{"compound": "Ni3Te2", "space_group": "C2/m, monoclinic", "method": "r²SCAN+rVV10", "real part of the dielectric constant at a wavelength of 633 nm": -1.3, "absorptive part ε_2 of the complex permittivity for 633 nm light": 10}